Calculated properties

When HfTiSiGe (space group Pm) is calculated with PBEsol, the cell volume V (8 atoms) is 130.0 Å³.

We ran r²SCAN on TaNbIr$_6$ (space group P4/mmm) and found that its cell volume V is 118.6 Å³ and its number of formula units Z is 1.